Q: What does HSE06 give for the (010) surface of HfS3 (space group Cmcm) (ending in 2 S over Hf, from the bulk band edges)?
A: The VBM depth below vacuum is 6.39 eV.

Task: estimate the r2SCAN with spin–orbit coupling result for PrTlTe2 (space group R-3m) (remark: The undoped crystal's own electrons and holes change the coefficient by 10 μV/K or more up to 10¹⁸ per cm³ at 900 K, and the second set's often at heavier doping and lower temperature too. Those values hang on the gap, and on giving electrons and holes the same relaxation time. r2SCAN usually makes a gap too narrow. In the DFT code and without spin-orbit coupling, HSE06 gives these bands a gap of 0.95 eV).
Answer: intrinsic carrier density at 600 K 6.7e+16 per cm³ and intrinsic carrier density at 900 K 1.1e+18 per cm³

Q: What does r²SCAN give for Zn5AuMg6 (space group P2/m)?
A: The reflection dip wavelength λ_dip is 450 nm and the reflectance at the dip minimum is 74 %.

Task: estimate the r²SCAN result for Sr2AgPuO6 (space group C2/m).
Answer: net spin moment 0.00 μ_B/atom

Q: What does PET-OMat-S (machine-learned potential) give for AgNi4Ca2P3 (space group P-4m2)?
A: The cell volume per atom is 15.3 A^3/atom.

Task: estimate the r2SCAN+U result for Fe2ZnF6 (space group P2_1/c).
Answer: Néel temperature TN 18 K, MFA critical temperature Tc 32 K, Curie–Weiss θ -31 K, magnon band width 4.3 meV, maximum spin-wave velocity 1.8 km/s and lowest magnon velocity 0.40 km/s

Task: estimate the r²SCAN result for LaRh (space group P63/mmc).
Answer: ρλ figure of merit along the worst transport axis 29.8 ×10⁻¹⁶ Ω m²

Q: What does HSE06 give for Mo_La in a-La40O60 (averaged over sites) (remark: this method failed its lab check; a learned potential made the glass)?
A: The acceptor ionization energy (0/−) is 3.85 eV, the (0/−) defect level below the bottom of the conduction band is 0.92 eV, the (+/−) defect level above the top of the valence band is 3.60 eV and the (+/−) defect level below the bottom of the conduction band is 1.17 eV.

Task: estimate the r²SCAN result for BeCdGeTe4 (space group I-4).
Answer: harmonic average of the effective mass of holes over crystal directions 0.244 m0

Q: What does r2SCAN+U give for Pu3CuK2O12 (space group P-1)?
A: The Vzz at the K nucleus is -1.56 ×10²¹ V/m², the asymmetry parameter of the electric field gradient at K is 0.73, the magnitude of CQ(K) is 2.28 MHz, the highest-frequency K NQR line is 1.24 MHz, the Vzz at the Cu nucleus is -9.82 ×10²¹ V/m² and the asymmetry parameter of the electric field gradient at Cu is 0.21.

Q: What does r²SCAN give for ordered Hf0.5Zr0.5Ir3 (space group P4/mmm)?
A: The unscreened Drude plasma frequency ħω_p is 6.00 eV, the lowest plasmon energy is 13.96 eV, the solar absorptance at zero transmittance is 40 %, the light transmittance τv of a 10 nm layer is 24 %, the bandwidth of hyperbolic dispersion is 0.00 eV and the average interband contribution to Im(ε) in the 800–2500 nm range is 36.

Task: estimate the r2SCAN+U result for PtMn2O6 (space group Pbcn).
Answer: max. atomic moment 2.57 μB, magnetization 0.00 T and min(E_non-FM) − EFM -9 meV per magnetic atom

Q: What does r²SCAN give for CuIr2Rh (space group C2/m)?
A: The Vzz at the Rh nucleus is -6.49 ×10²¹ V/m², the asymmetry parameter of the electric field gradient at Rh is 0.93, the Vzz at the Cu nucleus is -0.86 ×10²¹ V/m², the asymmetry parameter of the electric field gradient at Cu is 0.42, the magnitude of CQ(Cu) is 4.55 MHz and the highest-frequency Cu NQR line is 2.34 MHz.

Q: What does r²SCAN give for aluminum sulfide (Al2S3) (space group C2/m)?
A: The energy above the convex hull is 54 meV/atom, the E_coh is 4.40 eV atom⁻¹ and the theoretical density is 2.77 g/cc.
Experiment gives Al2S3 (P61) a cohesive energy of 4.59 eV per atom (heats of formation). Experiment gives Al2S3 (hexagonal, P63mc) a density of 2.37 g/cm³.

Q: What does HSE06+BSE give for PtTe2O8 (space group C2/m)?
A: The lowest bright exciton energy is 2.653 eV.

Task: estimate the r²SCAN result for InNi2Sm2 (space group Cmmm).
Answer: G 34.5 GPa, E 90.2 GPa, Poisson's ratio 0.31, theoretical density 8.34 g/cc, K 78.7 GPa and universal anisotropy 0.76

Task: estimate the r2SCAN with HSE06 band edges result for O_i in Ruddlesden-Popper ZrBa2O4 (space group I4/mmm) (under the most favorable growth conditions for the defect) (remark: further charges may be stable).
Answer: defect formation energy at mid-gap 1.34 eV

Q: What does r2SCAN+rVV10 give for NbPt2Se3 (space group P21/m)?
A: The reflection dip wavelength λ_dip is 740 nm and the reflectance at the dip minimum is 38 %.

Q: What does r2SCAN+rVV10 give for Hg7Ag16EuGe8Te16Se16 (space group P2) (remark: the magnetic order is undecided)?
A: The max. atomic moment is 6.81 μB, the magnetization is 0.04 T and the min(E_non-FM) − EFM is 0.0 meV per magnetic atom.

Task: estimate the PET-OMat-S (machine-learned potential) result for Ni5Ir (space group Cmmm).
Answer: arithmetic mean of the Voigt and Reuss shear moduli 94.76 GPa, Young's modulus E in the Hill approximation 247.7 GPa, Poisson's ratio from the Hill-averaged bulk and shear moduli 0.307, longitudinal acoustic velocity (polycrystalline average) 5.396 km/s, transverse elastic wave velocity in the polycrystal 2.847 km/s and θD from the mean sound velocity 419.9 K

Q: What does evGW0 give for orthorhombic perovskite strontium zirconate (space group Pnma) (based on the r2SCAN crystal structure)?
A: The calculated E_gap is 6.17 eV.

Task: estimate the r2SCAN+U result for the (11-20) surface of NiInGaF6 (space group P312) (ending in F over F, from the bulk band edges).
Answer: VBM depth below vacuum 6.40 eV

Task: estimate the r2SCAN+rVV10 result for a-Te57Ge43 (remark: a learned potential made the glass).
Answer: mass per unit volume 5.48 g/cc

Task: estimate the HSE06 result for Au2BaSi (space group I-42d).
Answer: calculated Eg (with SOC) 0.00 eV

Task: estimate the r²SCAN result for Pd7O8 (space group Pm-3).
Answer: CIE 1976 lightness 75, a* value -1, b* 8 and C*ab 8

Task: estimate the r2SCAN+rVV10 result for Na2K4AsP (space group P-6m2).
Answer: P 3p orbital occupancy per atom 4.8 and occupied P 3p band centre relative to the VBM -0.52 eV

Task: estimate the r²SCAN result for AgCuMg2 (space group P4/mmm).
Answer: ΔEf -0.13 eV atom⁻¹

Task: estimate the r2SCAN+rVV10 result for K3Rb4CsI8 (space group R-3m).
Answer: averaged Cs self-IFC 36 N/m, averaged Rb self-IFC 26 N/m, averaged K self-IFC 22 N/m and averaged I self-IFC 26 N/m

Task: estimate the r2SCAN+SOC result for Nb6CN5 (space group Amm2).
Answer: N(E) within ~0.4 eV of EF 0.123 states/eV per atom

Q: What does r²SCAN give for La3Ge4Si2N11 (space group P4bm)?
A: The theoretical density is 5.59 g/cc, the decomposition energy ΔEd (compound minus competing phases) is -12 meV/atom and the E_coh is 5.46 eV atom⁻¹.

Q: What does derived from AMSET without the carriers' screening of phonons (r2SCAN's bands fitted to HSE06's, with spin-orbit coupling), and from the phonons' Boltzmann equation (r2SCAN) give for Al2Cu2TeSe3 (space group C2)?
A: The peak n-type ZT at 900 K with the lattice thermal conductivity scaled from 300 K is 0.379.

Q: What does r2SCAN+U give for PuPaRb2O6 (space group P4/mmm)?
A: The ΔEf is -3.10 eV atom⁻¹.